{"compound": "Ga₃YN₄", "space_group": "I-42m, No. 121", "method": "r²SCAN", "frequency of the lowest Γ-point optical mode (negative values denote imaginary frequencies) [1/cm]": 177.4, "average electronic part of the relative permittivity": 6.062, "zero-frequency electronic refractive index (directional average)": 2.462, "linear birefringence (e-ray index minus o-ray index)": -0.005}
{"compound": "Sr2PbO4-type SnCd₂O₄", "method": "HSE06", "frequency of the lowest Γ-point optical mode (negative values denote imaginary frequencies) [1/cm]": 76.83}